Computed values

Formula & Space group & Functional & Unit cell volume (8 atoms) [Å³] \\
\hline
BiLi$_{2}$K & Pmmn & SevenNet-0 (machine-learned potential) & 232.0 \\